DFT results

DFT (r2SCAN) predicts that Ga₁₂CuY₄ [Im3̄m] has an Y 4d orbital occupancy per atom of 2.3, a band center ε_4d − EF of occupied Y states of -2.86 eV, a Cu 3d orbital occupancy per atom of 9.7, a band center ε_3d − EF of occupied Cu states of -3.92 eV, a Ga 4s orbital occupancy per atom of 1.1 and a band center ε_4s − EF of occupied Ga states of -6.47 eV.

DFT (r2SCAN) predicts that PdMo₄Nb₅ [P4/mmm] has a bulk elastic modulus of 215 GPa.

BEEF-vdW predicts that Cd3ZnS3Te [P3m1] (remark: without LO-TO splitting) has a highest Γ-point phonon frequency of 299 cm⁻¹.

PBEsol+SOC gives HfTi2N3 [Immm] an a-axis resistivity at 300 K of 18 μΩ·cm, an electrical resistivity along the b axis at 300 K of 17 μΩ·cm and a ρc(300 K) of 20 μΩ·cm.

DFT (r2SCAN) gives Al₈Pt₃Ni [Pm3̄m] (remark: doubtful) a mean density of states in a window of roughly ±0.4 eV centred on EF of 0.340 states/eV per atom.

DFT (r2SCAN) predicts that MgIr2Al [Fm-3m] has a C11 of 360 GPa, a C12 of 133 GPa and a C44 of 126 GPa.

DFT (r2SCAN) gives the Fe₆ZrP₄ (202̄1) surface [P6̄m2] (terminated by FeP over Fe) a work function φ of 4.3 eV.

DFT (r2SCAN) gives Ni₄Co₄Fe [I4/mmm] a bulk elastic modulus of 215 GPa.

hybrid DFT (HSE06) predicts that Be₂LiBO₄ [Pmn2₁] has a ΔHf of -2.7 eV/atom.

r2SCAN+rVV10 predicts that SnCoFeNb₂Sb [R3m] has a bulk elastic modulus of 178 GPa.

a constant relaxation time in r2SCAN with spin-orbit coupling predicts that CdI2-type HfSe₂ (temperature: 300, doping: 20) has a constant-relaxation-time thermoelectric power for 10²⁰ electrons/cm³ at 300 K of -193 uV/K and a constant-relaxation-time thermoelectric power for 10²⁰ holes/cm³ at 300 K of 120 uV/K.

DFT (r2SCAN) gives Hf₂Te [C2/m] (+2% biaxial strain in the (001) plane) a mean density of states in a window of roughly ±0.4 eV centred on EF of 0.662 states/eV per atom, a strain energy per atom of 9.487 meV/atom and an average in-plane stress (tensile positive) of 3.051 GPa.

DFT (r2SCAN) gives HgAu₂Ba₂H₆ [C2/m] an E above hull of 50 meV/atom, an E_coh of 2.67 eV/atom, a crystal density of 7.39 g/cm^3 and a formation enthalpy with spin-orbit coupling of -0.361 eV/atom.

r2SCAN+rVV10 predicts that C14H14B2N2O12Pt [P-1] has an average QTAIM atomic volume of N of 13.1 Å³, an average QTAIM atomic volume of H of 4.0 Å³, an average QTAIM atomic volume of Pt of 19.9 Å³, an average QTAIM atomic volume of B of 1.9 Å³, an average QTAIM atomic volume of C of 8.7 Å³ and an average QTAIM atomic volume of O of 16.4 Å³.

hybrid DFT (HSE06) predicts that In₂FeS₄ [I4̄] (-1.5% biaxial strain in the (110) plane, other dimensions held) has a net magnetization of 0.6 μB per atom.

DFT (r2SCAN) predicts that rhombohedral Al₈Mn₅ (at 600 K) has a median mean free path of heat carriers of 13 nm, a thermal-conductivity-weighted median phonon group velocity of 3.7 km/s and a median τ of heat-carrying phonons of 2.8 ps.